First-principles data

C8H15N3O3S in #2
functional: r2SCAN+rVV10
conduction-band effective mass: 8.80 m₀

KCo2RhCl8 in #148
functional: r2SCAN+U+rVV10
conduction-band effective mass: 17.00 m₀